Formula & Space group & Method & Result \\
\hline
Ir1 Ni1 Rh1 Ru1 & Cmm2 & DFT (r2SCAN) & volume of the unit cell 107.8 Å³; number of atoms in the cell 8 \\
S5 Ta2 & C2/m & vdW-DF-cx & unit cell volume (Z = 2) 274.2 Å³; volume per atom 19.59 Å³ \\
LuScAu2O6 & P2/m & DFT (r2SCAN) & volume of the unit cell 134.3 Å³; number of atoms in the cell 10 \\
Ag2 F6 H3 & C2/c & DFT (r2SCAN) & volume of the unit cell 644.6 Å³; number of formula units Z 4 \\